DFT results

Q: What does DFT (r2SCAN) give for orthorhombic Am(BH4)2 (space group Fdd2, #43)?
A: The VB effective density of states at room temperature is 9.7e+19 per cm³ and the separation of the two highest valence bands in the VBM spin channel is 0.01 eV.

Q: What does r2SCAN+rVV10 give for K2YbCdAs2 (space group P-4m2)?
A: The avg. Bader charge (K) is 0.75 e, the avg. Bader charge (Yb) is 1.34 e, the avg. Bader charge (Cd) is 0.18 e and the avg. Bader charge (As) is -1.51 e.

Task: estimate the DFT (r2SCAN) result for tetragonal BeGeAs2 (space group I-42d, #122).
Answer: Kurtz–Perry effective second-harmonic generation coefficient d_KP 45.7 pm/V, maximum SHG coefficient d for parallel pump and harmonic polarizations 62.4 pm/V and Miller's rule coefficient Δ 0.044 pm/V

Q: What does DFT (r2SCAN) give for orthorhombic Ta-Rh-Ga compound TaRh6Ga5 (space group Cmmm, #65)?
A: The unscreened free-carrier plasma energy ħω_p is 4.11 eV, the lowest principal unscreened plasma frequency is 2.25 eV, the energy of the lowest plasmon mode is 18.85 eV, the solar absorptivity of the opaque material is 47 %, the VLT (10 nm film) is 23 % and the width of the hyperbolic region is 0.22 eV.

Task: estimate the r2SCAN+rVV10 result for C12H18N4 (space group P21/c).
Answer: c-axis hole mass m_h,c 4.3 m_0 and hole effective mass along the b axis 7.0 m_0

Task: estimate the DFT (r2SCAN) result for Li2CeCl6 (space group P42/mnm).
Answer: volume 24.4 Å³/atom

Q: What does DFT (r2SCAN) give for cubic Ca-Sn compound CaSn7 (space group Fm-3m, #225)?
A: The average volume of calcium atoms by Bader partitioning is 14.6 Å3 and the average volume of tin atoms by Bader partitioning is 28.8 Å3.

Q: What does r2SCAN with HSE06 band edges give for N at the O position in monoclinic SrHg2O2Cl2 (space group P2_1/c, #14) (4e site (0.33, 0.08, 1.0))?
A: The E(3+/2+) - E_VBM is 0.30 eV, the E_CBM - E(3+/2+) is 2.78 eV, the E(0/1−) - E_VBM is 1.79 eV and the E_CBM - E(0/1−) is 1.29 eV.

Q: What does r2SCAN+rVV10 give for C17H11NO (space group P-1)?
A: The pressure coefficient of the band gap dE_g/dP is -119 meV/GPa, the calculated ∂E_g/∂(ln V) is 1.47 eV, the calculated direct-gap volume deformation potential a_V is 1.43 eV and the inverse volume compressibility is 12.3 GPa.

Task: estimate the hybrid DFT (HSE06) result for electron transport in cubic PrRh3C (praseodymium rhodium carbide) (space group Pm-3m, #221).
Answer: Seebeck coefficient α for a doping density of 1e+18/cm³ at room temperature -5 μV K⁻¹, Seebeck coefficient α for a doping density of 1e+19/cm³ at room temperature -5 μV K⁻¹, Seebeck coefficient α for a doping density of 1e+20/cm³ at room temperature -5 μV K⁻¹ and Seebeck coefficient α for a doping density of 1e+21/cm³ at room temperature -5 μV K⁻¹

Q: What does r2SCAN+rVV10 give for monoclinic Ba8PN2 (space group C2/m, #12)?
A: The single-crystal elastic constant C11 is 11.8 GPa, the single-crystal elastic constant C12 is 7.7 GPa, the single-crystal elastic constant C13 is 5.1 GPa, the single-crystal elastic constant C22 is 9.8 GPa, the single-crystal elastic constant C23 is 5.2 GPa and the single-crystal elastic constant C33 is 10.5 GPa.

Task: estimate the DFT (r2SCAN) result for double perovskite Sm2MgIrO6.
Answer: vibrational contribution to the free energy at 50 K 62 meV per atom, vibrational contribution to the free energy at 100 K 60 meV per atom, vibrational contribution to the free energy at 200 K 51 meV per atom, vibrational contribution to the free energy at 298 K 33 meV per atom, vibrational contribution to the free energy at 600 K -57 meV per atom and vibrational contribution to the free energy at 1000 K -232 meV per atom

Task: estimate the HSE06+D3(BJ) result for monoclinic C10H4P2S2 (space group P2_1/c, #14).
Answer: volume 11.5 Å³/atom

Q: What does LDA+SOC give for tetragonal Mn-Al-Sn compound MnAlSn (space group I4mm, #107)?
A: The calculated lowest direct band-gap energy E_dir is 0.405 eV.

Task: estimate the r2SCAN+rVV10 result for trigonal RbCaScCl6 (rubidium calcium scandium chloride) (space group P-31c, #163).
Answer: energy above the convex hull 22 meV per atom, atomisation energy per atom 4.26 eV/atom and crystallographic density D_x 2.28 g/cm3

Task: estimate the DFT-PBEsol result for Sc5Nb2O12 (space group C2/m) (-1% biaxial strain in the (100) plane).
Answer: calculated band gap 0.00 eV